1. Sr3P (Pnma, orthorhombic): r2SCAN+rVV10 P 3p electron count per atom (filled states) 4.9, mean energy of the filled phosphorus 3p states measured from the Fermi level -2.35 eV
2. NpDy3Rb4S8 (R-3m, rhombohedral): r2SCAN+rVV10 abs(ms) on Np (SOC, no 4f moments) 3.49 μ_B, net spin magnetic moment with spin-orbit coupling, excluding 4f moments 3.85 μB per formula unit
3. AcCl3 (P6_3/m, hexagonal): r2SCAN+rVV10 formation energy per atom -3.0 eV per atom
4. RbIF (I4/mmm, tetragonal): TM electron effective mass m* 0.75 m0
5. NpBr3Cl (Pmma, orthorhombic): r2SCAN+rVV10 formation energy per atom -1.7 eV per atom
6. CuAg6 (R-3, rhombohedral): r2SCAN+rVV10 V/N 16 Å3/atom
7. Mn7Pd3 (C2/m, monoclinic): PBEsol+DMFT max. long-lived d moment (PM state) 3.391 μ_B, max. d-shell μ_inst 3.584 μ_B
8. Sr2GaSi (Amm2): r2SCAN formation energy per atom -0.5 eV per atom
9. IrTlOCl4 (C2/m, monoclinic): r2SCAN+rVV10 V/N 22 Å3/atom
10. Pr6Si4S17 (P-1, triclinic): r2SCAN shifted to the HSE06 gap (remark: 4f levels left out) direct optical absorption onset E_onset at 1 μm⁻¹ 3.60 eV, calculated absorption onset relative to the band gap 0.13 eV, direct optical absorption onset E_onset at 10 μm⁻¹ 4.00 eV, absorption coefficient at 589 nm from direct transitions 0.00 per μm, ideal PCE at 0.5 μm absorber thickness (direct transitions only) 0.9 %
11. Zn2Cd6S2AsSe5 (Pm, monoclinic), near configuration: WC (remark: doubtful) total spin moment per cell 0.002 μ_B, largest atomic spin magnetic moment 0.001 μ_B
12. RhCo2CsCl8 (R-3, rhombohedral): r2SCAN+U+rVV10 mh* (ab plane) 4.8 m0, effective mass of holes in the c direction 9.4 m0
13. RuFe3Y2 (P6_3/mmc, hexagonal): r2SCAN Re εr at 633 nm wavelength -1.6, ε″(633 nm) 21
14. GaAl2Mn6V3 (Immm, orthorhombic): r2SCAN (remark: doubtful) theoretical density 6.046 g/cm3, avg. NN distance rNN 2.619 Å, unit-cell parameter a 4.279 Å, lattice constant b 6.060 Å, c lattice constant 12.84 Å, mean interatomic distance between gallium and its 8 nearest neighbouring atoms 2.623 Å
15. Zn2CuCa2AsP2 (P6_3mc, hexagonal): r2SCAN theoretical density 4.44 g/cm3, decomposition energy (negative if stable) 3 meV/atom, cohesive energy per atom 3.47 eV per atom
16. Ni5V (F-43m, cubic): PBEsol density of states within about 0.2 eV of the Fermi energy 0.820 states/eV per atom, VRH shear modulus G 115.2 GPa, Hill-averaged Young's modulus 296.3 GPa, elastic modulus C11 364.4 GPa, elastic modulus C12 164.9 GPa, elastic modulus C44 126.7 GPa
17. Ga3ZnCdAs3S2 (Pmn2_1, orthorhombic): HSE06 calculated Eg^dir 1.31 eV
18. A15 Cr3Pt (Pm-3n): WC density of states within about 0.2 eV of the Fermi energy 1.494 states/eV per atom
19. Ca2InMoO6 (P21/c): r2SCAN+U single-crystal elastic constant C11 242 GPa, single-crystal elastic constant C12 121 GPa, single-crystal elastic constant C13 105 GPa, single-crystal elastic constant C22 274 GPa, single-crystal elastic constant C23 109 GPa, single-crystal elastic constant C33 259 GPa
20. AlBiSeCl4 (I-4, tetragonal): r2SCAN+rVV10 single-crystal elastic constant C11 36.1 GPa, single-crystal elastic constant C12 12.6 GPa, single-crystal elastic constant C13 11.4 GPa, single-crystal elastic constant C33 24.4 GPa, single-crystal elastic constant C44 5.8 GPa, single-crystal elastic constant C66 9.6 GPa
21. MoW11O36 (Pmmm, orthorhombic): HSE06 calculated E_gap with SO coupling 1.55 eV
22. Al2Ga2Sr (I4/mmm, tetragonal): r2SCAN formation energy per atom -0.4 eV per atom
23. BaSnS3 (Pnma), (001) surface, ending in half a plane of S over Sn, S, Ba, S, S, Ba, S, Sn and 2 S, from the bulk band edges: r2SCAN+rVV10 surface ionization energy 6.3 eV
24. α-SnF2: r2SCAN Sn 5s electron count per atom (filled states) 1.7, Sn 5s-band center vs. VBM (occupied states) -3.49 eV, Sn 5p electron count per atom (filled states) 0.9, Sn 5p-band center vs. VBM (occupied states) -3.66 eV, F 2p electron count per atom (filled states) 5.6, F 2p-band center vs. VBM (occupied states) -4.38 eV